DFT results

Ba8Bi4H2O in I4/mmm was studied in r²SCAN+rVV10, where its number of electrons in occupied 5p states per Ba atom equals 6.0, its band center ε_5p − E_VBM of occupied Ba states equals -13.66 eV, its number of electrons in occupied 6s states per Bi atom equals 1.8, its band center ε_6s − E_VBM of occupied Bi states equals -9.54 eV, its number of electrons in occupied 6p states per Bi atom equals 4.8 and its band center ε_6p − E_VBM of occupied Bi states equals -1.03 eV.
Na2PbPuS4 in P2/m was studied in r2SCAN, where its number of electrons in occupied 6s states per Pb atom equals 1.9, its band center ε_6s − E_VBM of occupied Pb states equals -6.42 eV, its number of electrons in occupied 6p states per Pb atom equals 1.5, its number of electrons in occupied 6d states per Pu atom equals 2.3, its number of electrons in occupied 5f states per Pu atom equals 5.1 and its band center ε_5f − E_VBM of occupied Pu states equals -1.58 eV.
Within r2SCAN, orthorhombic LaIrIn2 in Cmcm is found to have a number of electrons in occupied 5d states per La atom of 2.1, a lanthanum 5d band centre (filled states only, Fermi level at zero) of -2.88 eV, a number of electrons in occupied 4f states per La atom of 0.2, a lanthanum 4f band centre (filled states only, Fermi level at zero) of -1.83 eV, a number of electrons in occupied 5d states per Ir atom of 8.1 and an iridium 5d band centre (filled states only, Fermi level at zero) of -2.54 eV.
rhombohedral Rh3PdIn4 in R-3m was studied in r2SCAN, where its number of electrons in occupied 4d states per Rh atom equals 8.5, its rhodium 4d band centre (filled states only, Fermi level at zero) equals -2.41 eV, its number of electrons in occupied 4d states per Pd atom equals 9.4, its palladium 4d band centre (filled states only, Fermi level at zero) equals -3.52 eV, its number of electrons in occupied 5s states per In atom equals 0.9 and its indium 5s band centre (filled states only, Fermi level at zero) equals -6.96 eV.
C17H13NO in P-1 was studied in r²SCAN+rVV10, where its number of electrons in occupied 2p states per C atom equals 2.8, its band center ε_2p − E_VBM of occupied C states equals -4.93 eV, its number of electrons in occupied 1s states per H atom equals 0.7, its band center ε_1s − E_VBM of occupied H states equals -6.07 eV, its number of electrons in occupied 2p states per O atom equals 4.7 and its band center ε_2p − E_VBM of occupied O states equals -3.01 eV.
BaSnGe in P3m1 was studied in r2SCAN, where its number of electrons in occupied 5p states per Ba atom equals 5.9, its band center ε_5p − E_VBM of occupied Ba states equals -14.34 eV, its number of electrons in occupied 5s states per Sn atom equals 1.5, its band center ε_5s − E_VBM of occupied Sn states equals -7.63 eV, its number of electrons in occupied 5p states per Sn atom equals 3.0 and its band center ε_5p − E_VBM of occupied Sn states equals -2.92 eV.
tetragonal PrNi2Sb2 in P4/nmm was studied in r2SCAN, where its number of electrons in occupied 5p states per Sb atom equals 3.6 and its antimony 5p band centre (filled states only, Fermi level at zero) equals -3.91 eV.
tetragonal Ti2Pt9Ga in P4/mmm was studied in r2SCAN, where its number of electrons in occupied 4p states per Ga atom equals 2.2 and its gallium 4p band centre (filled states only, Fermi level at zero) equals -5.04 eV.
Bi3O2S3 in I4/mmm was studied in r²SCAN+rVV10, where its number of electrons in occupied 3p states per S atom equals 4.6 and its band center ε_3p − E_VBM of occupied S states equals -2.88 eV.
monoclinic Ba3CuSb2O9 in Cc was studied in r²SCAN+U, where its number of electrons in occupied 5p states per Sb atom equals 1.1, its band center ε_5p − E_VBM of occupied Sb states equals -4.90 eV, its number of electrons in occupied 2p states per O atom equals 5.2 and its band center ε_2p − E_VBM of occupied O states equals -2.31 eV.
TiNbGeC in P-6m2 was studied in r2SCAN, where its number of electrons in occupied 3d states per Ti atom equals 2.9, its titanium 3d band centre (filled states only, Fermi level at zero) equals -2.80 eV, its number of electrons in occupied 4d states per Nb atom equals 4.1, its niobium 4d band centre (filled states only, Fermi level at zero) equals -3.43 eV, its number of electrons in occupied 4s states per Ge atom equals 1.4 and its germanium 4s band centre (filled states only, Fermi level at zero) equals -8.95 eV.
monoclinic MgGaSn4 in P21/c was studied in r2SCAN, where its number of electrons in occupied 4s states per Ga atom equals 1.4, its gallium 4s band centre (filled states only, Fermi level at zero) equals -5.52 eV, its number of electrons in occupied 4p states per Ga atom equals 2.0, its gallium 4p band centre (filled states only, Fermi level at zero) equals -3.82 eV, its number of electrons in occupied 5s states per Sn atom equals 1.6 and its tin 5s band centre (filled states only, Fermi level at zero) equals -6.73 eV.
ZnCoO(PO4) in P-1 was studied in r²SCAN+U, where its number of electrons in occupied 3d states per Zn atom equals 9.9, its band center ε_3d − E_VBM of occupied Zn states equals -4.61 eV, its number of electrons in occupied 3d states per Co atom equals 6.9, its band center ε_3d − E_VBM of occupied Co states equals -3.78 eV, its number of electrons in occupied 3p states per P atom equals 1.0 and its band center ε_3p − E_VBM of occupied P states equals -5.73 eV.
monoclinic Cm2AuP2O in C2/m was studied in r2SCAN, where its number of electrons in occupied 3p states per P atom equals 3.7, its phosphorus 3p band centre (filled states only, Fermi level at zero) equals -3.72 eV, its number of electrons in occupied 2p states per O atom equals 4.8 and its oxygen 2p band centre (filled states only, Fermi level at zero) equals -5.03 eV.
PbMoCl6 in C2/c was studied in r²SCAN+U+rVV10, where its number of electrons in occupied 6s states per Pb atom equals 2.0, its band center ε_6s − E_VBM of occupied Pb states equals -6.50 eV, its number of electrons in occupied 6p states per Pb atom equals 1.2, its number of electrons in occupied 4d states per Mo atom equals 4.4, its number of electrons in occupied 3p states per Cl atom equals 5.4 and its band center ε_3p − E_VBM of occupied Cl states equals -2.26 eV.
orthorhombic CsScUSe5 in Cmcm was studied in r²SCAN+rVV10, where its number of electrons in occupied 5p states per Cs atom equals 6.0, its band center ε_5p − E_VBM of occupied Cs states equals -8.45 eV, its number of electrons in occupied 3d states per Sc atom equals 1.6, its number of electrons in occupied 6d states per U atom equals 2.4, its number of electrons in occupied 5f states per U atom equals 2.9 and its band center ε_5f − E_VBM of occupied U states equals -0.58 eV.
monoclinic ordered InGa0.5Al0.5S3 in C2/c was studied in r2SCAN, where its number of electrons in occupied 5s states per In atom equals 0.9, its band center ε_5s − E_VBM of occupied In states equals -5.74 eV, its number of electrons in occupied 5p states per In atom equals 1.5, its number of electrons in occupied 4s states per Ga atom equals 0.9, its band center ε_4s − E_VBM of occupied Ga states equals -7.36 eV and its number of electrons in occupied 4p states per Ga atom equals 1.6.
Within r²SCAN+rVV10, orthorhombic Fr2CuI5 in Fmmm is found to have a number of electrons in occupied 3d states per Cu atom of 9.8, a band center ε_3d − E_VBM of occupied Cu states of -1.23 eV, a number of electrons in occupied 5p states per I atom of 5.4 and a band center ε_5p − E_VBM of occupied I states of -1.97 eV.
triclinic CuPtF6 in P-1 was studied in r2SCAN, where its number of electrons in occupied 3d states per Cu atom equals 9.1, its band center ε_3d − E_VBM of occupied Cu states equals -2.22 eV, its number of electrons in occupied 5d states per Pt atom equals 7.4, its band center ε_5d − E_VBM of occupied Pt states equals -3.79 eV, its number of electrons in occupied 2p states per F atom equals 5.6 and its band center ε_2p − E_VBM of occupied F states equals -4.36 eV.
hexagonal La15Ge9O in P63mc was studied in r2SCAN, where its number of electrons in occupied 5d states per La atom equals 2.0, its lanthanum 5d band centre (filled states only, Fermi level at zero) equals -1.77 eV, its number of electrons in occupied 4f states per La atom equals 0.1, its lanthanum 4f band centre (filled states only, Fermi level at zero) equals -1.31 eV, its number of electrons in occupied 4s states per Ge atom equals 1.4 and its germanium 4s band centre (filled states only, Fermi level at zero) equals -7.84 eV.
Within r2SCAN, orthorhombic TiNbPd2 in Pmmm is found to have a number of electrons in occupied 3d states per Ti atom of 2.8, a titanium 3d band centre (filled states only, Fermi level at zero) of -1.73 eV, a number of electrons in occupied 4d states per Nb atom of 4.3, a niobium 4d band centre (filled states only, Fermi level at zero) of -2.22 eV, a number of electrons in occupied 4d states per Pd atom of 9.2 and a palladium 4d band centre (filled states only, Fermi level at zero) of -3.77 eV.
monoclinic Na3Pa2NpSe6 in C2/m was studied in r²SCAN+rVV10, where its number of electrons in occupied 4p states per Se atom equals 4.6 and its selenium 4p band centre (filled states only, Fermi level at zero) equals -3.77 eV.
monoclinic C18H22I2N2O7 in C2 was studied in r²SCAN+rVV10, where its number of electrons in occupied 2p states per C atom equals 2.6, its band center ε_2p − E_VBM of occupied C states equals -5.13 eV, its number of electrons in occupied 1s states per H atom equals 0.6, its band center ε_1s − E_VBM of occupied H states equals -6.55 eV, its number of electrons in occupied 2p states per O atom equals 4.7 and its band center ε_2p − E_VBM of occupied O states equals -4.15 eV.
Within r2SCAN, Ba2Au5Zn5 in Amm2 is found to have a number of electrons in occupied 5p states per Ba atom of 6.0, a barium 5p band centre (filled states only, Fermi level at zero) of -14.00 eV, a number of electrons in occupied 5d states per Au atom of 9.8, a gold 5d band centre (filled states only, Fermi level at zero) of -4.76 eV, a number of electrons in occupied 3d states per Zn atom of 10 and a zinc 3d band centre (filled states only, Fermi level at zero) of -7.61 eV.
Within r2SCAN, tetragonal ordered PbZr0.5Ti0.5O3 in P4mm is found to have a number of electrons in occupied 3d states per Ti atom of 2.0, a band center ε_3d − E_VBM of occupied Ti states of -3.29 eV, a number of electrons in occupied 2p states per O atom of 4.9 and a band center ε_2p − E_VBM of occupied O states of -2.50 eV.
cubic Y4Pd12In in Im-3m was studied in r2SCAN, where its number of electrons in occupied 4d states per Y atom equals 1.8, its yttrium 4d band centre (filled states only, Fermi level at zero) equals -3.05 eV, its number of electrons in occupied 4d states per Pd atom equals 9.3, its palladium 4d band centre (filled states only, Fermi level at zero) equals -3.16 eV, its number of electrons in occupied 5s states per In atom equals 1.1 and its indium 5s band centre (filled states only, Fermi level at zero) equals -6.64 eV.
monoclinic La6SiP2Te3 in C2/m was studied in r²SCAN+rVV10, where its number of electrons in occupied 5d states per La atom equals 2.0, its number of electrons in occupied 4f states per La atom equals 0.2, its lanthanum 4f band centre (filled states only, Fermi level at zero) equals -2.12 eV, its number of electrons in occupied 3p states per Si atom equals 3.0, its silicon 3p band centre (filled states only, Fermi level at zero) equals -1.28 eV and its number of electrons in occupied 3p states per P atom equals 3.8.
rhombohedral Na2PbV2O7 in R32 was studied in r2SCAN, where its number of electrons in occupied 2p states per O atom equals 4.9 and its band center ε_2p − E_VBM of occupied O states equals -2.30 eV.
Within r2SCAN, tetragonal Gd2Cu2O2SeS in P4mm is found to have a number of electrons in occupied 2p states per O atom of 4.8, a band center ε_2p − E_VBM of occupied O states of -3.92 eV, a number of electrons in occupied 4p states per Se atom of 4.9, a band center ε_4p − E_VBM of occupied Se states of -3.43 eV, a number of electrons in occupied 3p states per S atom of 4.9 and a band center ε_3p − E_VBM of occupied S states of -4.14 eV.
Within r2SCAN, cubic K2LaAtO6 in Fm-3m is found to have a number of electrons in occupied 3p states per K atom of 6.0, a band center ε_3p − E_VBM of occupied K states of -11.66 eV, a number of electrons in occupied 5d states per La atom of 1.3, a band center ε_5d − E_VBM of occupied La states of -2.48 eV, a number of electrons in occupied 4f states per La atom of 0.3 and a band center ε_4f − E_VBM of occupied La states of -1.50 eV.
Within r²SCAN+U, triclinic TlFeP3O9 in P1 is found to have a number of electrons in occupied 3p states per P atom of 1.0, a band center ε_3p − E_VBM of occupied P states of -7.41 eV, a number of electrons in occupied 2p states per O atom of 4.8 and a band center ε_2p − E_VBM of occupied O states of -5.20 eV.
Within r2SCAN, Ce2Re2Si2C in C2/m is found to have a number of electrons in occupied 5d states per Ce atom of 2.3, a cerium 5d band centre (filled states only, Fermi level at zero) of -2.64 eV, a number of electrons in occupied 4f states per Ce atom of 1.1, a cerium 4f band centre (filled states only, Fermi level at zero) of -0.41 eV, a number of electrons in occupied 5d states per Re atom of 6.0 and a rhenium 5d band centre (filled states only, Fermi level at zero) of -2.81 eV.